Zn6AuPtBa2 (Fm-3m) by r2SCAN meta-GGA → ħω_p (intraband, unscreened) 3.32 eV, first (lowest) plasmon energy 10.58 eV, opaque-surface solar absorptance α_sol 53 %, VLT (10 nm film) 21 %, interband ε2 averaged over 800–2500 nm 9.8